First-principles data

formula	symmetry	theory	HSE06 spin-splitting energy ΔE at the CBM [meV]
rhombohedral Pb₂BiF₄	R3m	HSE06 with spin-orbit coupling	53
NaBiF4	P3	HSE06 with spin-orbit coupling	101